First-principles data

Task: estimate the r2SCAN meta-GGA result for Sc<sub>3</sub>Ni<sub>4</sub>Ge<sub>4</sub> [Immm].
Answer: net moment per formula unit 0.00 μB

Q: What does r2SCAN meta-GGA give for ScPt<sub>2</sub>In [Fm-3m]?
A: The net moment per formula unit is 0.00 μB.

Task: estimate the r2SCAN meta-GGA result for calcium peroxide [Pa-3].
Answer: net moment per formula unit 0.00 μB

Q: What does r2SCAN meta-GGA give for LuZrNi<sub>2</sub>Sn<sub>2</sub> [R3m]?
A: The net moment per formula unit is 0.00 μB.

Q: What does DFT (PBE) give for FeCoO<sub>3</sub> [R-3] (remark: other calculations of this phase find no net moment)?
A: The net moment per formula unit is 3.65 μB.

Task: estimate the HSE06 hybrid DFT result for PrGeSi [Imma] (remark: doubtful: the cells may differ in a second way, such as a distortion that only some of them made, so their differences needn't come from the stated change; other calculations of this phase find no net moment).
Answer: net moment per formula unit 2.01 μB

Q: What does r2SCAN meta-GGA give for Ti<sub>4</sub>V<sub>4</sub>Fe<sub>15</sub>Si<sub>9</sub> [F-43m] (remark: the magnetic order is undecided)?
A: The net moment per formula unit is 0.97 μB.

Task: estimate the DFT (PBE) result for TiRhNi<sub>2</sub> [P6<sub>3</sub>/mmc].
Answer: net moment per formula unit 0.00 μB

Task: estimate the r2SCAN meta-GGA result for NiInF<sub>6</sub> [R-3] (remark: the magnetic order is undecided).
Answer: net moment per formula unit 3.00 μB

Task: estimate the r2SCAN meta-GGA result for Cu<sub>24</sub>Ti<sub>3</sub>IrMo<sub>4</sub>Se<sub>32</sub> [Cm] (remark: the magnetic order is undecided).
Answer: net moment per formula unit 1.00 μB

Task: estimate the DFT-LDA result for U4Ir4GaSn [P4/m] (remark: another spin order may be lower).
Answer: net moment per formula unit 1.99 μB

Task: estimate the r2SCAN+rVV10 result for ZrRh<sub>2</sub>SnSb<sub>2</sub> [P-42m].
Answer: net moment per formula unit 0.00 μB